Calculated properties

DFT-LDA run on Y2NiZn (P4/mmm, #123), (110) surface, t_film = 9.7 Å (remark: doubtful: it includes the strain energy of another functional's geometry) finished: surface energy per unit area = 1.24 J/m^2
r2SCAN meta-GGA run on AgZnMn4Se8 (F-43m, #216), (111) surface finished: surface energy per unit area = 0.50 J/m^2
r2SCAN meta-GGA run on Ir4Ga3Al (P4/mmm, #123), (104) surface finished: surface energy per unit area = 1.40 J/m^2
r2SCAN meta-GGA run on CaPtIn2 (Cmcm, #63), (100) surface, CaPtIn2-terminated, with CaPtIn2 beneath finished: surface energy per unit area = 1.07 J/m^2
r2SCAN+rVV10 run on MgCd4S5 (R3m, #160), (11-20) surface, MgCd4S5-terminated, with MgCd4S5 beneath finished: surface energy per unit area = 0.62 J/m^2
DFT (PBEsol) run on Y6GaS4 (Cmcm, #63), (130) surface, alternative slab cut finished: surface energy per unit area = 1.09 J/m^2
r2SCAN+rVV10 run on Au2I3Cl (P-1, #2), (10-1) surface finished: surface energy per unit area = 0.21 J/m^2
r2SCAN meta-GGA run on CaCu2Al5 (Immm, #71), (103) surface, Cu-terminated, with 2 Al beneath finished: surface energy per unit area = 1.06 J/m^2